GGA-PBEsol run on Al₄InP₄As (space group R3m, No. 160) (remark: doubtful: the differences between the cells may be largely numerical noise or rounding) finished: lattice thermal conductivity along the c axis at 300 K = 14.17 W/(m K)